Computed values

At the r²SCAN+rVV10 level, I-42d AgAlS2(103) on P63/mmc LiNbO2(0001) shows an ideal work of separation (W_sep) of 0.760 J/m^2, a shortest interatomic distance across the interface of 2.32 Å and an interfacial dipole of 3.98 eV. According to r2SCAN, Ca8CuZn2 (C2/m) (remark: metallic, and in good metals electrons carry most of the heat) has a bulk modulus divided by modulus of rigidity of 2.10, a speed of longitudinal sound waves of 3.99 km/s, a transverse sound velocity of 2.16 km/s, a mean sound velocity v_m of 2.41 km/s, a Debye temperature (Θ_D) of 227 K and a minimum lattice thermal conductivity κ_min of 0.46 W m-1 K-1. At the r²SCAN+rVV10 level, Tl2CuGeCl5 (Cmc21) shows an electric field gradient (EFG) V_zz at copper nuclei of 11.6 ×10²¹ V/m², an EFG asymmetry parameter η at the Cu site of 0.03, a Cu NQCC (absolute value) of 61.8 MHz, a highest NQR transition frequency for Cu of 30.9 MHz, an electric field gradient (EFG) V_zz at germanium nuclei of -7.26 ×10²¹ V/m² and an EFG asymmetry parameter η at the Ge site of 0.17. At the r²SCAN+rVV10 level, CaGa2Bi2 (R-3m) shows a DOS(E_F) of 0.052 per eV per atom. At the r2SCAN level, La5Ag4Ga (P4/mmm) shows a La 5d PDOS at E_F (states/eV/La atom) of 1.06, a La 4f PDOS at E_F (states/eV/La atom) of 0.11, an Ag 4d PDOS at E_F (states/eV/Ag atom) of 0.067, a Ga 4s PDOS at E_F (states/eV/Ga atom) of 0.044 and a Ga 4p PDOS at E_F (states/eV/Ga atom) of 0.34. At the PET-MAD-S 1.6 (machine-learned potential) level, Ta6CN5 (P-31m) shows a bulk modulus K of 268 GPa. According to r²SCAN+rVV10, C20H20CuN10O8 (P-1) has an electric field gradient (EFG) V_zz at copper nuclei of -9.37 ×10²¹ V/m², an EFG asymmetry parameter η at the Cu site of 0.20, a Cu NQCC (absolute value) of 49.9 MHz and a highest NQR transition frequency for Cu of 25.1 MHz. At the PBE+D3 level, C14 Laves phase TaFe2 shows a μ_spin(Ta) of 0.08 μB and a μ_spin(Fe) of 1.13 μB. According to HSE06, PbSnS3 (Pnma) has a computed lowest direct bandgap of 1.64 eV and a computed electronic band gap E_g with SOC included of 1.56 eV. Experimentally, PbSnS3 (Pnma) has a band gap of 1.05 eV (orthorhombic). At the HSE06 level, Ti 2p3/2 core-level photoemission in ilmenite NiTiO3 shows a core-level binding energy referenced to the VBM of 455.08 eV. According to r²SCAN+rVV10, VSbSe3 (Pnma) has a formation energy from the elements of -0.66 eV/atom. According to PBEsol, Zn2SiO4 phase III has a shear elastic modulus of 37 GPa and a Young modulus of 96 GPa. At the r²SCAN+rVV10 level, C35H38O5 (P1) shows an E_above_hull of 156 meV/atom, an E_coh of 4.94 eV/atom and a ρ_calc of 1.36 g cm⁻³. According to r²SCAN+rVV10, Cs2CoPt2Se4 (Fmmm) has a largest sphere-integrated spin magnetisation of 1.12 μB. According to r²SCAN+rVV10, NaTl3Pa2S6 (C2/m) has a ⟨q_Bader⟩(Na) of 0.86 e, a ⟨q_Bader⟩(Tl) of 0.60 e, a ⟨q_Bader⟩(Pa) of 2.19 e and a ⟨q_Bader⟩(S) of -1.17 e. At the PET-MAD-S 1.6 (machine-learned potential) level, NaHf2N3 (P-3m1) (-0.5% biaxial strain in the (0001) plane) shows a lowest q = 0 optical phonon frequency ν_opt (minus sign if imaginary) of 70.75 cm^-1.